Simulation summary

crystal, symmetry, theory, result
BaMoO₃, P6₃/mmc, r2SCAN, unit cell volume 278.0 Å³; number of formula units Z 4
Ti4Si3Ge, Cmmm, PET-MAD-S 1.6 (machine-learned potential), unit cell volume (16 atoms) 237.4 Å³